Calculations on Pb4Mg2Nb3SbO20 (#7) with r2SCAN yield a volume of the unit cell of 731.4 Å³ and a number of formula units Z of 2. With EAM (force field), we obtain for Ti2MoAl3 (Cmmm) a volume of the unit cell of 209.5 Å³ and a number of atoms in the cell of 12. Calculations on thorium platinum germanide (ThPt2Ge2) (#129) with r2SCAN yield a volume of the unit cell of 190.6 Å³, a number of atoms in the cell of 10 and a volume per atom of 19.06 Å³. With LDA, we obtain for RbLi2SrSe4 (I4mm) a volume of the unit cell of 366.3 Å³ and a number of formula units Z of 2. Calculations on lithium stannate (Li2SnO3) (#15) with r2SCAN yield a volume of the unit cell of 232.8 Å³ and a number of formula units Z of 4. Calculations on BaSrSiS4 (#62) with r2SCAN yield a volume of the unit cell of 700.8 Å³ and a number of atoms in the cell of 28. With r2SCAN, we obtain for Zn3MnVN4 (P21) a volume of the unit cell (72 atoms) of 871.9 Å³. Calculations on SiGe (#25) with Tersoff (force field) yield a volume of the unit cell of 170.2 Å³ and a number of formula units Z of 4. Calculations on β-quartz germania with vdW-DF-cx yield a volume of the unit cell of 149.5 Å³, a number of formula units Z of 3 and a volume per atom of 16.61 Å³. Calculations on sodium strontium phosphide (NaSrP) (#129) with PBEsol yield a volume of the unit cell (6 atoms) of 192.5 Å³. Calculations on scandium rhodium boride (Sc2Rh6B) (#225) with r2SCAN yield a volume of the unit cell of 505.4 Å³, a number of formula units Z of 4 and a volume per atom of 14.04 Å³. Calculations on NaGaGeAs2 (P63mc) with r2SCAN yield a volume of the unit cell (10 atoms) of 231.1 Å³ and a volume per atom of 23.11 Å³. With BEEF-vdW, we obtain for intermetallic MoIr5Al4 (#123) a volume of the unit cell of 140.4 Å³ and a number of formula units Z of 1. With r2SCAN, we obtain for intermetallic Ru2GaAl2 (#139) a volume of the unit cell (Z = 2) of 135.8 Å³. Calculations on Ga4Al3P2As5 (#44) with GFN1-xTB (tight binding) yield a volume of the unit cell of 632.1 Å³ and a number of formula units Z of 2. With r2SCAN, we obtain for HfGeBr6 (#146) a volume of the unit cell (hexagonal axes, Z = 3) of 795.4 Å³. With r2SCAN, we obtain for Co3Ni12Ga (P4/mmm) a volume of the unit cell (Z = 1) of 171.8 Å³ and a volume per atom of 10.74 Å³. With SCAN, we obtain for Pd5AuBi (P4/mmm) a volume of the unit cell of 122.2 Å³ and a number of formula units Z of 1. Calculations on Pb2SbBr (P3m1) with PET-OMat-S (machine-learned potential) yield a volume of the unit cell (4 atoms) of 158.6 Å³ and a volume per atom of 39.65 Å³. Calculations on intermetallic Hf2Mo (#63) with HSE06 yield a volume of the unit cell (12 atoms) of 239.7 Å³. With PBEsol, we obtain for B2 RhZn a volume of the unit cell (Z = 1) of 26.27 Å³ and a volume per atom of 13.14 Å³. With rVV10, we obtain for germanium diselenide (GeSe2) (#166) a volume of the unit cell (hexagonal axes, Z = 3) of 210.9 Å³ and a volume per atom of 23.44 Å³. Calculations on strontium niobium vanadium oxide (SrNbVO6) (#5) with r2SCAN yield a volume of the unit cell (36 atoms) of 497.9 Å³. With r2SCAN+rVV10, we obtain for SrGe5(P2Se6)3 (#7) a volume of the unit cell of 1534 Å³ and a number of formula units Z of 2. With PET-MAD-S 1.6 (machine-learned potential), we obtain for Sn2PbSi (P-4m2) a volume of the unit cell of 130.2 Å³ and a number of atoms in the cell of 4. With HSE12s, we obtain for intermetallic Pd7Ag (#225) a volume of the unit cell of 487.0 Å³ and a number of formula units Z of 4. Calculations on manganese molybdenum nitride (MnMoN2) (#194) with r2SCAN yield a volume of the unit cell (8 atoms) of 79.84 Å³. Calculations on intermetallic BaCaMg2Au4 (#166) with r2SCAN yield a volume of the unit cell (hexagonal axes) of 590.6 Å³ and a number of formula units Z of 3. With r2SCAN, we obtain for Cm2O2(CN2) (#164) a volume of the unit cell of 106.9 Å³ and a number of atoms in the cell of 7. With PET-OMat-S (machine-learned potential), we obtain for lead cadmium tin telluride (Pb3CdSnTe5) (#8) a volume of the unit cell (Z = 2) of 671.8 Å³. Calculations on Zn2SiSe4 (#121) with r2SCANh yield a volume of the unit cell of 335.4 Å³ and a number of formula units Z of 2. With MACE-MPA-0+D3(BJ) (machine-learned potential), we obtain for ScSeF (#12) a volume of the unit cell (12 atoms) of 214.8 Å³.